Simulation summary

[MACE-MPA-0 (machine-learned potential)] Sn2HfSiO8 (P-1, triclinic): cell volume = 125.1 Å³, number of atoms in the cell = 12
[DFT (PBEsol)] PtAg5 (Cmmm, orthorhombic): cell volume = 195.3 Å³, number of atoms in the cell = 12